Simulation summary

FrTl3Cl8 [P-3m1] was studied in r²SCAN+rVV10 shifted to the HSE06 gap, where its long-wavelength index of refraction equals 1.71, its high-frequency relative permittivity equals 2.94, its 589 nm refractive index equals 1.79, its Δn (long-wavelength limit) equals 0.058, its birefringence at 589 nm equals 0.077 and its ν_d equals 11. Cs3CdBr5 [I4/mcm] was studied in r²SCAN+rVV10 shifted to the HSE06 gap, where its long-wavelength index of refraction equals 1.74, its high-frequency relative permittivity equals 3.01, its 589 nm refractive index equals 1.77, its Δn (long-wavelength limit) equals 0.004, its birefringence at 589 nm equals 0.004 and its ν_d equals 33. K2SrHgCl6 [R3, No. 146] was studied in r²SCAN+rVV10 shifted to the HSE06 gap, where its long-wavelength index of refraction equals 1.70, its high-frequency relative permittivity equals 2.87, its 589 nm refractive index equals 1.73, its Δn (long-wavelength limit) equals 0.015, its birefringence at 589 nm equals 0.016 and its ν_d equals 31. ordered Sb2Se2.625S0.375 [P-1, No. 2] was studied in r²SCAN+rVV10 shifted to the HSE06 gap, where its long-wavelength index of refraction equals 3.79, its high-frequency relative permittivity equals 14.3, its 589 nm refractive index equals 5.14, its Δn (long-wavelength limit) equals 0.632, its birefringence at 589 nm equals 1.502 and its direct absorption edge (α = 1 μm⁻¹) equals 1.60 eV. B2H6 [P21/c] was studied in r²SCAN+rVV10 shifted to the HSE06 gap, where its long-wavelength index of refraction equals 1.52, its high-frequency relative permittivity equals 2.32, its 589 nm refractive index equals 1.54, its Δn (long-wavelength limit) equals 0.078, its birefringence at 589 nm equals 0.082 and its ν_d equals 55. RbNi4(PO4)3 [Pnnm] was studied in r²SCAN+U shifted to the HSE06 gap, where its long-wavelength index of refraction equals 1.71, its high-frequency relative permittivity equals 2.93, its 589 nm refractive index equals 1.73, its Δn (long-wavelength limit) equals 0.016, its birefringence at 589 nm equals 0.017 and its ν_d equals 50. Within r²SCAN+rVV10 shifted to the HSE06 gap, KAg3ZrS4 [P-43m, No. 215] is found to have a long-wavelength index of refraction of 2.20, a high-frequency relative permittivity of 4.84, a 589 nm refractive index of 2.32, a direct absorption edge (α = 1 μm⁻¹) of 3.11 eV, a calculated absorption onset energy minus bandgap of 0.68 eV and a direct absorption edge (α = 10 μm⁻¹) of 4.00 eV. GeSeF [C2/m, No. 12] was studied in r²SCAN+rVV10 shifted to the HSE06 gap, where its long-wavelength index of refraction equals 2.20, its high-frequency relative permittivity equals 4.82, its 589 nm refractive index equals 2.32, its Δn (long-wavelength limit) equals 0.615, its birefringence at 589 nm equals 0.721 and its direct absorption edge (α = 1 μm⁻¹) equals 3.00 eV.